DFT results

[PBEsol] Zr2Co (I4/mcm): density of states within about 0.4 eV of the Fermi level = 1.170 states/eV per atom
[PBEsol] VIn3O6 (R3), spins alternating (10-10) planes (remark: doubtful: the average over energy may be far from the value at the Fermi level itself, and can even change the other way): density of states within about 0.4 eV of the Fermi level = 0.399 states/eV per atom
[vdW-DF2] BaSn6 (Cmcm, no. 63): density of states within about 0.4 eV of the Fermi level = 0.348 states/eV per atom
[r2SCAN+rVV10] HfTiCo2B6 (Amm2, no. 38), superlattice with 1/1 periodicity: density of states within about 0.4 eV of the Fermi level = 0.218 states/eV per atom
[BEEF-vdW] PtBr2 (Pa-3, no. 205): density of states within about 0.4 eV of the Fermi level = 0.568 states/eV per atom
[r2SCAN] Pd8Ni3Pt (P1, no. 1), uniaxial strain ε = -1.6% along [100]: density of states within about 0.4 eV of the Fermi level = 0.965 states/eV per atom, spin polarisation near the Fermi level = -44.66 %, largest spin moment on one atom = 1.199 μB, energy relative to the unstrained cell = 1.734 meV/atom, uniaxial stress, positive in tension = -2.354 GPa
[r2SCAN-L] Ti5GeSi2 (Fmmm, no. 69), As on the Si site, substitution level 1/8: density of states within about 0.4 eV of the Fermi level = 1.022 states/eV per atom
[PBEsol] Ni5Sn (C2/m), spins alternating (010) planes: density of states within about 0.4 eV of the Fermi level = 1.478 states/eV per atom, largest spin moment on one atom = 0.000 μB, energy relative to the ferromagnetic start = 0.77 meV per Ni atom
[optB88-vdW] Cr2CoB2 (P4/mbm, no. 127): density of states within about 0.4 eV of the Fermi level = 1.008 states/eV per atom, spin polarisation near the Fermi level = -17.52 %, largest spin moment on one atom = 0.451 μB
[mTASK] A-site-ordered perovskite YV4Cu3O12: density of states within about 0.4 eV of the Fermi level = 0.330 states/eV per atom, spin polarisation near the Fermi level = 98.76 %, largest spin moment on one atom = 1.293 μB
[r2SCAN] Pd2In3 (P-3m1, no. 164), Ga on the In site (11-fold site), substitution level 1/27: density of states within about 0.4 eV of the Fermi level = 0.256 states/eV per atom
[HSEsol] CoPdAu2In (P3m1, no. 156), Ag on the In site, substitution level 1/6: density of states within about 0.4 eV of the Fermi level = 0.349 states/eV per atom, net spin moment of the cell = 0.019 μB, largest spin moment on one atom = 2.177 μB
[r2SCAN] EuCrO3 (Pnma, no. 62) (remark: not the ground state): density of states within about 0.4 eV of the Fermi level = 0.630 states/eV per atom, spin polarisation near the Fermi level = 100 %, largest spin moment on one atom = 6.247 μB
[PBEsol] CrB2 (P63/mmc, no. 194): density of states within about 0.4 eV of the Fermi level = 0.387 states/eV per atom
[HSE06] Nb4GaS8 (F-43m): density of states within about 0.4 eV of the Fermi level = 0.437 states/eV per atom
[HISS] ZrNbB2 (Amm2), neutral Nb-on-Zr antisite, 28-atom cell: density of states within about 0.4 eV of the Fermi level = 0.245 states/eV per atom